Bi2Te (P-3m1); r²SCAN+rVV10; averaged Bi self-IFC 78 N/m; averaged Te self-IFC 62 N/m
InAl2CrS6 (C2/c); r²SCAN; averaged In self-IFC 126 N/m; averaged Al self-IFC 201 N/m; averaged Cr self-IFC 170 N/m; averaged S self-IFC 148 N/m
NaMnCrF6 (P321); r²SCAN+U; averaged Na self-IFC 58 N/m; averaged Mn self-IFC 163 N/m; averaged Cr self-IFC 468 N/m; averaged F self-IFC 125 N/m
CdGa4As4S (R3m); r²SCAN; averaged Cd self-IFC 95 N/m; averaged Ga self-IFC 155 N/m; averaged As self-IFC 176 N/m; averaged S self-IFC 133 N/m
Mg₃CdO₄ (Pmn2₁); r²SCAN; averaged Mg self-IFC 212 N/m; averaged Cd self-IFC 160 N/m; averaged O self-IFC 198 N/m
Cu₂CdGeTe₂Se₂ (Fmm2); r²SCAN+rVV10; averaged Cu self-IFC 67 N/m; averaged Cd self-IFC 78 N/m; averaged Ge self-IFC 168 N/m; averaged Te self-IFC 134 N/m; averaged Se self-IFC 121 N/m
Ag2Al2SeS3 (C2); r²SCAN; averaged Ag self-IFC 44 N/m; averaged Al self-IFC 194 N/m; averaged Se self-IFC 143 N/m; averaged S self-IFC 153 N/m
cesium manganese bromide (P6₃/mmc); r²SCAN+U+rVV10; averaged Cs self-IFC 20 N/m; averaged Mn self-IFC 77 N/m; averaged Br self-IFC 52 N/m
InB₄O₇ (Pmn2₁); r²SCAN; averaged In self-IFC 105 N/m; averaged B self-IFC 494 N/m; averaged O self-IFC 414 N/m
Ba2Zn2P2O (C2/m); r²SCAN; averaged Ba self-IFC 73 N/m; averaged Zn self-IFC 97 N/m; averaged P self-IFC 112 N/m; averaged O self-IFC 82 N/m
Fe₁₂O₁₃ (P1); r²SCAN+U; averaged Fe self-IFC 162 N/m; averaged O self-IFC 152 N/m
CsOsF₈ (P4/nmm); r²SCAN; averaged Cs self-IFC 29 N/m; averaged Os self-IFC 997 N/m; averaged F self-IFC 183 N/m
MgBe₂P₂ (P-3m1); r²SCAN; averaged Mg self-IFC 68 N/m; averaged Be self-IFC 108 N/m; averaged P self-IFC 173 N/m
Y₃RuO₆ (R-3); r²SCAN; averaged Y self-IFC 230 N/m; averaged Ru self-IFC 438 N/m; averaged O self-IFC 180 N/m
Na₅Sn₂ (R-3m); r²SCAN; averaged Na self-IFC 25 N/m; averaged Sn self-IFC 48 N/m
CsVF₄ (P2/c); r²SCAN+U; averaged Cs self-IFC 37 N/m; averaged V self-IFC 395 N/m; averaged F self-IFC 118 N/m